First-principles data

KLiCdO2 (space group C2/m); AFQMC on cohesion (against r2SCAN); cohesive energy correction ΔE_coh from AFQMC: -0.01 eV per atom
rhombohedral Ba₂PCl (space group R-3m); AFQMC on cohesion (against r2SCAN); cohesive energy correction ΔE_coh from AFQMC: -0.07 eV per atom